r2SCAN run on AlZn2Pd3 [P4/mmm] finished: mass density = 9.41 g/cm3, ΔE vs. competing phases = 9 meV/atom, cohesive energy Ec = 3.84 eV atom⁻¹, density of states at the Fermi level = 0.37 per eV per atom
HSE06 run on Ba2InSbO6 [Fm-3m] finished: computed electronic band gap = 2.74 eV
r2SCAN run on CuSrF4 [Cmc21] finished: total magnetic moment per atom = 0.00 Bohr magnetons per atom
PBEsol run on rock-salt ZrC [Fm-3m], at 6 GPa (remark: without LO-TO splitting) finished: highest Γ-point phonon frequency = 463 1/cm; vs experimental value: ZrC (Fm-3m) at ambient pressure: zone-centre TO phonon = 13 THz (zone-centre optical mode, TO and LO not distinguished)